DFT results

When monoclinic Mg$_3$MnO$_2$(BO$_3$)$_2$ in C2/m, monoclinic (300 K) is calculated with r²SCAN+U, the median speed of heat-carrying phonons along the highest-κ direction is 3.7 km/s and the τ$_{median}$ of heat carriers along the axis of largest κ is 6.1 ps.

We ran DFT (r2SCAN) on trigonal V$_2$W$_4$C$_3$N$_3$ in P3m1, trigonal (using the Nb$_2$W$_4$C$_3$N$_3$ cell parameters) and found that its single-crystal elastic constant C33 is 655.4 GPa, its single-crystal elastic constant C44 is 164.6 GPa, its ν (Hill average) is 0.195, its polycrystalline P-wave velocity is 6.641 km/s, its transverse acoustic velocity v$_T$ in polycrystalline form is 4.086 km/s and its Debye temperature from elastic wave velocities is 611.1 K.

When trigonal Sr$_3$TiNb$_2$O$_9$ in P$\bar{3}$m1, trigonal is calculated with r²SCAN+U, the magnetic moment is 0.01 μ_B/atom.

When monoclinic BaV$_{10}$O$_{17}$ in C2/c, monoclinic is calculated with r²SCAN+U, the principal component of the electric field gradient at the barium site is -6.90 ×10²¹ V/m², the η of the EFG at Ba is 0.21, the magnitude of C$_Q$(Ba) is 39.4 MHz and the highest nuclear quadrupole resonance frequency of barium is 19.8 MHz.